Simulation summary

[DFT (r2SCAN)] triclinic La1 Mo6 S4 Se4 [P1, triclinic]: EFG Vzz (La) = -12.0 ×10²¹ V/m², asymmetry parameter of the electric field gradient at La = 0.15, magnitude of CQ(La) = 59.7 MHz, position of the highest-frequency peak in the lanthanum NQR spectrum = 12.8 MHz
[DFT (r2SCAN)] rhombohedral Al12 Mg16 W1 [R3m, rhombohedral]: ωp = 2.49 eV, root mean square (RMS) electron velocity on the Fermi surface = 3.52 ×10⁵ m/s, bulk resistivity × electron mean free path = 31.7 ×10⁻¹⁶ Ω m², smallest intraband plasma frequency = 2.43 eV, Drude plasma energy (maximum over directions) = 2.52 eV, best-axis ρλ = 30.6 ×10⁻¹⁶ Ω m²
[DFT (r2SCAN)] trigonal C8 Na1 Sb2 Ta1 Zr8 [P3m1, trigonal], He_{i} center: binding energy of a single interstitial He atom = -0.74 eV, partial atomic volume of a single added He atom = 2.9 Å3, total magnetic moment of the cell with one extra He atom relative to the pristine cell = 0.00 μ_B
[r²SCAN+rVV10 with HSE06 band edges] MoTeS on BiOI: electron barrier from BiOI into MoTeS = 0.0449 eV
[r²SCAN+rVV10] rhombohedral Se2 Te1 [R-3m, rhombohedral]: formation energy relative to the convex hull = 48 meV per atom, E_coh per atom = 2.60 eV/atom, mass density = 5.17 g/cm^3, heat of formation with spin-orbit effects included = 0.046 eV/atom
[r²SCAN + SOC] tetragonal B4 Ir4 La1 [P4_2/n, tetragonal], conduction-band electrons (remark: The undoped crystal's own electrons and holes change the coefficient by 10 μV/K or more up to 10²¹ per cm³ at 300 K, up to 10²¹ at 600 K and up to 10²¹ at 900 K, and the second set's often at heavier doping and lower temperature too. Those values, of which some even have their sign reversed, hang on the overlap, and on giving electrons and holes the same relaxation time. r2SCAN can close a real gap. HSE06 gives these bands no gap): Seebeck coefficient at 900 K and a carrier concentration of 1e+18 cm⁻³ = 13 uV/K, Seebeck coefficient at 900 K and a carrier concentration of 1e+19 cm⁻³ = 13 uV/K, Seebeck coefficient at 900 K and a carrier concentration of 1e+20 cm⁻³ = 13 uV/K, Seebeck coefficient at 900 K and a carrier concentration of 1e+21 cm⁻³ = 12 uV/K
[r²SCAN+rVV10] tetragonal ordered Mg3As1.5P0.5 [P4_2/nmc, tetragonal]: net spin moment = 0.00 Bohr magnetons per atom
[r²SCAN+rVV10] orthorhombic Ba2 N1 Zn1 [Pnma, orthorhombic]: real part of the relative permittivity at 633 nm = 3.6, dielectric loss factor ε″ at 633 nm wavelength = 6.6
[DFT (r2SCAN)] rhombohedral Cu3 Ir1 Zr4 [R-3m, rhombohedral]: ωp = 3.22 eV, root mean square (RMS) electron velocity on the Fermi surface = 2.86 ×10⁵ m/s, bulk resistivity × electron mean free path = 15.6 ×10⁻¹⁶ Ω m², smallest intraband plasma frequency = 2.99 eV, Drude plasma energy (maximum over directions) = 3.33 eV, best-axis ρλ = 15.3 ×10⁻¹⁶ Ω m²
[DFT (r2SCAN)] tetragonal Ge3 La2 Pd1 Pt4 [P-4m2, tetragonal]: absorption cross section per unit volume of a small sphere in water from 400 to 700 nm = 19 μm²/μm³, absorption cross section per unit volume of a small sphere in water from 700 to 1350 nm = 7.3 μm²/μm³
[r²SCAN+U] triclinic H1 Li1 Mn1 O7 P2 [P-1, triclinic]: AFM–PM transition temperature TN = 5.3 K, MFA critical temperature Tc = 9.1 K, paramagnetic Curie–Weiss temperature = -7.6 K, magnon bandwidth W = 1.0 meV, speed of the fastest magnons = 0.56 km s⁻¹, smallest spin wave velocity = 0.18 km s⁻¹
[PET-MAD-S 1.6 (machine-learned potential)] monoclinic As1 La3 S1 [P2_1/m, monoclinic]: G_VRH = 35.27 GPa, Young's modulus (Voigt–Reuss–Hill average) = 87.83 GPa, Poisson's ratio from the Hill-averaged bulk and shear moduli = 0.245, polycrystalline longitudinal sound velocity = 4.231 km s⁻¹, vt (polycrystal) = 2.459 km s⁻¹, θD from elastic constants = 261.9 K
[r²SCAN+rVV10] CdZn2Cl6 [C2/c]: EFG Vzz (Cd) = -7.09 ×10²¹ V/m², asymmetry parameter of the electric field gradient at Cd = 0.17, EFG Vzz (Zn) = -2.86 ×10²¹ V/m², asymmetry parameter of the electric field gradient at Zn = 0.76, magnitude of CQ(Zn) = 8.43 MHz, position of the highest-frequency peak in the zinc NQR spectrum = 2.32 MHz
[r²SCAN+rVV10] monoclinic C2H6CdO6 [P2_1/c, monoclinic]: electron effective mass at 13° from the c axis = 1.9 m0, me* at 13° from the (100) plane normal = 2.6 m0, electron mass parallel to the b-axis = 10 m0
[DFT (r2SCAN)] orthorhombic Bi1 Co2 Mn4 [Cmcm, orthorhombic]: net spin moment = 0.00 Bohr magnetons per atom
[DFT (r2SCAN)] orthorhombic As3 S1 Sc4 [Cmmm, orthorhombic]: reflectivity (450 nm) = 38 %, reflectivity (550 nm) = 37 %, reflectivity (633 nm) = 35 %, reflectivity (650 nm) = 34 %